{"formula": "fluorite-type PtSn2", "sg": "Fm-3m", "case": "(111) surface, 3.7 Å film", "xc": "AM05", "mean density of states in a window of roughly ±0.2 eV centred on EF [states/eV per atom]": 0.712}
{"formula": "Al₅WTaTi", "sg": "P4/mmm, no. 123", "xc": "r²SCAN", "mean density of states in a window of roughly ±0.2 eV centred on EF [states/eV per atom]": 0.457}
{"formula": "tetragonal lanthanum carbide", "sg": "I4/mmm, no. 139", "case": "uniaxially strained by +2% along [110], zero transverse strain", "xc": "PBEsol", "mean density of states in a window of roughly ±0.2 eV centred on EF [states/eV per atom]": 0.338, "Fermi velocity averaged over the Fermi surface [10⁵ m/s]": 7.268, "Drude ħω_p (rms average over x, y and z) [eV]": 5.708, "ρ0λ averaged over transport directions [10⁻¹⁶ Ω m²]": 12.39, "elastic strain energy [meV/atom]": 3.462, "uniaxial tensile stress (negative in compression) [GPa]": 3.246}
{"formula": "PtBi (platinum monobismuthide)", "sg": "P6₃/mmc, no. 194", "case": "using the PtSn cell parameters", "xc": "PBE", "mean density of states in a window of roughly ±0.2 eV centred on EF [states/eV per atom]": 0.438}
{"formula": "CsCl-type YMg", "xc": "PBE", "mean density of states in a window of roughly ±0.2 eV centred on EF [states/eV per atom]": 1.282, "Fermi velocity averaged over the Fermi surface [10⁵ m/s]": 3.078}
{"formula": "VZr₂CN₂", "sg": "P3̄m1, no. 164", "xc": "r²SCAN", "remark": "doubtful", "mean density of states in a window of roughly ±0.2 eV centred on EF [states/eV per atom]": 0.438, "Drude ħω_p (rms average over x, y and z) [eV]": 4.086, "free-carrier plasma energy in the ab plane [eV]": 4.160, "intraband plasma energy for polarisation parallel to the c axis [eV]": 3.934, "ρ0λ averaged over transport directions [10⁻¹⁶ Ω m²]": 13.98, "basal-plane ρλ [10⁻¹⁶ Ω m²]": 12.03}
{"formula": "GaAgRuTi", "sg": "I4̄m2, no. 119", "xc": "PBEsol", "mean density of states in a window of roughly ±0.2 eV centred on EF [states/eV per atom]": 0.612, "Fermi velocity averaged over the Fermi surface [10⁵ m/s]": 3.733, "Hill-averaged shear modulus GH [GPa]": 34.32, "VRH-averaged elastic modulus E [GPa]": 96.70, "elastic modulus C11 [GPa]": 207.3, "elastic modulus C12 [GPa]": 197.0}
{"formula": "ZrCl (zirconium(I) chloride)", "case": "atomically thin sheet, 2L, θ = 180°, Cl atop Cl", "xc": "PBE+D3(BJ)", "remark": "doubtful", "mean density of states in a window of roughly ±0.2 eV centred on EF [states/eV per atom]": 0.244}
{"formula": "TaAl", "sg": "P4/mmm", "xc": "optB88-vdW", "mean density of states in a window of roughly ±0.2 eV centred on EF [states/eV per atom]": 0.383, "Fermi velocity averaged over the Fermi surface [10⁵ m/s]": 5.969, "Drude ħω_p (rms average over x, y and z) [eV]": 5.279, "free-carrier plasma energy in the ab plane [eV]": 4.691, "intraband plasma energy for polarisation parallel to the c axis [eV]": 6.292, "ρ0λ averaged over transport directions [10⁻¹⁶ Ω m²]": 12.96}
{"formula": "AlInSi", "sg": "F4̄3m, no. 216", "case": "using the LiAlSi cell parameters", "xc": "r²SCAN", "mean density of states in a window of roughly ±0.2 eV centred on EF [states/eV per atom]": 0.336, "Fermi velocity averaged over the Fermi surface [10⁵ m/s]": 9.354}
{"formula": "Ga₃Ta", "sg": "I4/mmm, no. 139", "case": "(001) biaxial strain, ε∥ = +2.4%, ε⊥ = 0", "xc": "PBE", "mean density of states in a window of roughly ±0.2 eV centred on EF [states/eV per atom]": 0.267, "elastic strain energy [meV/atom]": 18.14, "mean in-plane stress σ∥ (positive = tensile) [GPa]": 6.630}
{"formula": "Pd", "sg": "Fm-3m", "xc": "r²SCAN", "mean density of states in a window of roughly ±0.2 eV centred on EF [states/eV per atom]": 2.061, "Fermi velocity averaged over the Fermi surface [10⁵ m/s]": 2.900}
{"formula": "Al₂SrSi₂", "sg": "P3̄m1, no. 164", "xc": "PBEsol", "mean density of states in a window of roughly ±0.2 eV centred on EF [states/eV per atom]": 0.150, "Hill-averaged shear modulus GH [GPa]": 38.87, "VRH-averaged elastic modulus E [GPa]": 96.55, "elastic modulus C11 [GPa]": 129.8, "elastic modulus C12 [GPa]": 41.30, "elastic modulus C13 [GPa]": 30.33}
{"formula": "Nb₃Ta", "sg": "P4/mmm, no. 123", "xc": "PBEsol", "mean density of states in a window of roughly ±0.2 eV centred on EF [states/eV per atom]": 1.474, "Fermi velocity averaged over the Fermi surface [10⁵ m/s]": 4.857, "Drude ħω_p (rms average over x, y and z) [eV]": 8.704, "free-carrier plasma energy in the ab plane [eV]": 8.652, "intraband plasma energy for polarisation parallel to the c axis [eV]": 8.806, "ρ0λ averaged over transport directions [10⁻¹⁶ Ω m²]": 4.212}
{"formula": "body-centered tetragonal indium metal", "case": "pressurized to 2 GPa", "xc": "PW91", "mean density of states in a window of roughly ±0.2 eV centred on EF [states/eV per atom]": 0.383, "Fermi velocity averaged over the Fermi surface [10⁵ m/s]": 16.58}
{"formula": "NbW₄", "sg": "R3̄m, no. 166", "xc": "r²SCAN", "mean density of states in a window of roughly ±0.2 eV centred on EF [states/eV per atom]": 0.370, "Hill-averaged shear modulus GH [GPa]": 136.0, "VRH-averaged elastic modulus E [GPa]": 352.6, "elastic modulus C11 [GPa]": 464.4, "elastic modulus C12 [GPa]": 194.4, "elastic modulus C13 [GPa]": 207.9}